Calculated properties

r2SCAN predicts that neodymium mononitride (NdN) (F-43m, cubic) has a volume of the conventional unit cell (8 atoms) of 166.8 Å³ and a volume per atom of 20.85 Å³.